Crystal, Symmetry, Case, Functional, Bulk modulus [GPa]
Au5Ag4Zn, P4/mmm, -, DFT (PBEsol), 146
Y2RuPdAl4, Amm2, -, r2SCAN meta-GGA, 91
Ti3S4, P63/m, -, r2SCAN meta-GGA, 79
BeMg₃S₄, I4̄2m, using the BeCd₃S₄ cell parameters, PET-OMAD-S (machine-learned potential), 49
MgAg₂Zn₂, C2/m, -, r2SCAN meta-GGA, 85
La2Ir4AuGe3, P-4m2, -, r2SCAN meta-GGA, 160
Li₃AcN₂, Ia3̄, -, r2SCAN meta-GGA, 64
SrLaZnRuO₆, Pc, -, r2SCAN meta-GGA, 156
CaGeSi, Imma, -, PET-OMAD-S (machine-learned potential), 60
ZrAgSi, I4/mmm, -, MACE-MPA-0 (machine-learned potential), 119
TlMn₂S₄, P2/m, -, r2SCAN meta-GGA, 39
LiMgB₄, P6/mmm, -, r2SCAN meta-GGA, 121
Hg₂NpO₄, P1̄, -, r²SCAN+rVV10, 55
LaMnSi₂, Cmcm, -, r2SCAN meta-GGA, 85
C12H32Br2CoO10, P-1, -, r²SCAN+rVV10, 15
ScVTa₂O₈, P2, -, SevenNet-l3i5 (machine-learned potential), 188